Simulation summary

r2SCAN gives skutterudite rhodium triarsenide a theoretical bandgap of 0.00 eV. GAM gives the (101) surface of Hf4FeSi (P4/mcc) (4.1 Å film) a theoretical bandgap of 0.00 eV. HSE06 gives MgLa2NiIn (P4/mmm) (+4.5% shear strain between [110] and [001]) a theoretical bandgap of 0.00 eV. HSE06 predicts that CsRbGeF$_6$ (P312) has a theoretical bandgap of 8.04 eV. r2SCAN predicts that FeNi$_5$ (P$\bar{6}$2m) (in the unit cell of PdNi$_5$) has a theoretical bandgap of 0.00 eV. r2SCAN gives CaU$_2$O$_7$ (R$\bar{3}$m) a theoretical bandgap of 2.16 eV. HSE06 gives AcRhAsN (P4/nmm) a theoretical bandgap of 0.00 eV. GW (G₀W₀@r²SCAN) gives K$_2$Ge$_2$TaNbO$_{10}$ (Pc) a theoretical bandgap of 5.94 eV. HSE06 predicts that BaSe$_2$ (barium diselenide) (I4/mcm) has a theoretical bandgap of 1.69 eV. HSE06 predicts that Y$_4$Bi$_2$S$_9$ (P$\bar{3}$c1) has a theoretical bandgap of 2.86 eV. r²SCAN+U gives NiBO$_2$ (I$\bar{4}$2d) a theoretical bandgap of 1.09 eV. r2SCAN predicts that Pb2MgTeO6 (R-3) has a theoretical bandgap of 3.24 eV. HSE06 gives MgCdZn$_2$Te$_4$(11$\bar{2}$0) surface (R3m) (slab thickness = 6.6 Å) a theoretical bandgap of 2.59 eV. HSE06 predicts that Cr4GeS8 (F-43m) has a theoretical bandgap of 0.84 eV. mBJ gives tetragonal SrSnO3 (I4/mcm) (at 6 GPa) a theoretical bandgap of 3.90 eV. As measured, SrSnO3 (Pnma) has an optical gap of 3.88 eV (298 K, direct allowed transition, undoped, UV-visible absorption). HSE06 predicts that Rb4TeS (P4/mmm) has a theoretical bandgap of 2.70 eV.